Calculations on TmRh3C in No. 221 with r2SCAN meta-GGA yield a unit cell volume (Z = 1) of 70.00 Å³.